Simulation summary

PBEsol predicts that AlGa$_2$InP$_4$ in P$\bar{4}$m2, #115 has a cell volume V of 171.5 Å³ and a number of formula units Z of 1.
r2SCAN predicts that Na2TiO3 in C2/m has a cell volume V (Z = 4) of 261.4 Å³ and a volume per atom of 10.89 Å³.
HSE06 gives tetragonal ZrOS in P4/nmm, #129 a cell volume V of 81.42 Å³ and a number of formula units Z of 2.
r2SCAN predicts that Lu3O8 in P-62m has a cell volume V of 155.4 Å³ and a number of atoms in the cell of 11.
HISS gives Sc$_3$Ca$_2$S$_6$ in C2/m, #12 a cell volume V of 468.9 Å³ and a number of atoms in the cell of 22.
rev-vdW-DF2 predicts that Pd$_3$P$_2$S$_8$ in P$\bar{3}$m1, #164 has a cell volume V of 299.3 Å³ and a number of atoms in the cell of 13.
LAK predicts that CaBaSi in Pnma, #62 has a cell volume V of 399.8 Å³, a number of formula units Z of 4 and a volume per atom of 33.32 Å³.
PET-MAD-S 1.6 (machine-learned potential) gives cinnabar-type HgSe in P3$_1$21, #152 a cell volume V of 167.8 Å³ and a number of formula units Z of 3.
r2SCAN gives ReW$_{23}$N$_{48}$ in C222, #21 a cell volume V (Z = 2) of 2987 Å³.
RPBE predicts that chalcopyrite-type ZnGeP$_2$ has a cell volume V of 337.3 Å³ and a number of atoms in the cell of 16.
r2SCAN gives GdCo2P2 in I4/mmm a cell volume V (Z = 2) of 139.7 Å³.
Tersoff (force field) predicts that Si$_3$C in P3m1, #156 has a cell volume V (12 atoms) of 173.5 Å³ and a volume per atom of 14.46 Å³.
r2SCAN predicts that MoB$_2$C in R$\bar{3}$m, #166 has a cell volume V (hexagonal axes) of 326.5 Å³ and a number of atoms in the cell of 36.
PET-OMat-S (machine-learned potential) predicts that InNbHf in I4mm, #107 has a cell volume V of 124.0 Å³ and a number of atoms in the cell of 6.
r2SCAN gives Hf2Ni2Cu in P4/mbm a cell volume V (10 atoms) of 152.5 Å³.
r2SCAN gives CsCl-type RhMn a cell volume V (2 atoms) of 27.94 Å³.
r2SCAN+rVV10 gives ZrCuSbO$_5$ in P$\bar{1}$, #2 a cell volume V (Z = 10) of 906.4 Å³ and a volume per atom of 11.33 Å³.
r2SCAN gives ZnMg$_2$BN$_3$ in P6$_3$/mmc, #194 a cell volume V (Z = 2) of 168.8 Å³.
r2SCAN gives RuWNbC$_3$ in Cm, #8 a cell volume V of 126.1 Å³ and a number of atoms in the cell of 12.
PBE predicts that Al$_4$CuPt in I422, #97 has a cell volume V (12 atoms) of 188.2 Å³.
MS2 predicts that Ta$_2$FeKO$_6$ in Fm$\bar{3}$m, #225 (remark: not the ground state) has a cell volume V (Z = 4) of 499.3 Å³.
PBEsol predicts that Pb$_3$Sn$_2$GeTe$_6$ in P1, #1 has a cell volume V of 377.6 Å³ and a number of atoms in the cell of 12.
HSE06 gives Al$_2$ZnGeN$_4$ in Pmn2$_1$, #31 a cell volume V (16 atoms) of 173.8 Å³ and a volume per atom of 10.86 Å³.
r2SCAN+SOC gives GaIn$_2$Y$_2$N$_5$ in R$\bar{3}$m, #166 a cell volume V (hexagonal axes, Z = 3) of 382.3 Å³.